{"compound": "Nb2GaSb3", "space_group": "P-4m2", "system": "121Sb Mössbauer spectrum", "method": "r2SCAN", "average isomer shift relative to InSb [mm/s]": 1.05}
{"compound": "IrPdSb6", "space_group": "C2/m", "system": "121Sb Mössbauer spectrum", "method": "r2SCAN+rVV10", "average isomer shift relative to InSb [mm/s]": -0.86}
{"compound": "Au7Sb3", "space_group": "Immm, No. 71", "system": "Mössbauer signal from 121Sb nuclei", "method": "r2SCAN", "average isomer shift relative to InSb [mm/s]": -1.96}
{"compound": "LaNi2Sb2", "space_group": "P4/nmm, No. 129", "system": "Mössbauer signal from 121Sb nuclei", "method": "r2SCAN", "average isomer shift relative to InSb [mm/s]": 1.24}
{"compound": "NiRh3Sb4Sr2", "space_group": "P-4m2, No. 115", "system": "Mössbauer signal from 121Sb nuclei", "method": "r2SCAN", "average isomer shift relative to InSb [mm/s]": 1.51}
{"compound": "La2PdPt3Sb4", "space_group": "P-4m2, No. 115", "system": "Mössbauer signal from 121Sb nuclei", "method": "r2SCAN", "average isomer shift relative to InSb [mm/s]": 0.86}
{"compound": "CaNaSb", "space_group": "P-62m, No. 189", "system": "Mössbauer signal from 121Sb nuclei", "method": "r2SCAN+rVV10", "average isomer shift relative to InSb [mm/s]": 1.51}
{"compound": "Ba2IrRh3Sb4", "space_group": "P-4m2, No. 115", "system": "Mössbauer signal from 121Sb nuclei", "method": "r2SCAN", "average isomer shift relative to InSb [mm/s]": 1.18}